Calculated properties

Task: estimate the r2SCAN result for orthorhombic Ag₁₄Sb₁₂O₃₇ [Imm2, orthorhombic] (remark: the magnetic order is undecided).
Answer: magnetization M 0.0 Bohr magnetons per atom

Q: What does r²SCAN+U give for tetragonal NiMnTeO₆ [P4₂nm, tetragonal]?
A: The magnetization M is 0.6 Bohr magnetons per atom.

Task: estimate the r2SCAN result for monoclinic Cu(HSeO₃)₂ [P2₁/c, monoclinic].
Answer: magnetization M 0.0 Bohr magnetons per atom

Task: estimate the r2SCAN result for tetragonal AmZnSbO [P4/nmm, tetragonal].
Answer: magnetization M 1.5 Bohr magnetons per atom